B2 TiOs (Pm-3m), 189Os Mössbauer spectrum
functional: r2SCAN
osmium isomer shift δIS (rel. to Ir-189 source): -1.02 mm/s
e²qQ for Os: 0.00 mm/s